Simulation summary

La5RhGa2 (Pbam) | DFT (r2SCAN) | spread of the superconducting gap over the Fermi surface in r2SCAN, with any correction for spin-orbit coupling 30 % | London penetration depth without defects in r2SCAN, with any correction for spin-orbit coupling 162 nm | coherence length without defects in r2SCAN, with any correction for spin-orbit coupling 19 nm | product of λ and the phonons' mean square energy 69.7 meV² | logarithmic mean energy of the phonons that couple in r2SCAN, with any correction for spin-orbit coupling 4.7 meV